DFT results

Compound & Symmetry & Theory & Conventional cell volume (Z = 1) [Å³] \\
\hline
SbAsN2O2 & P1 & DFT-PBEsol & 104.3 \\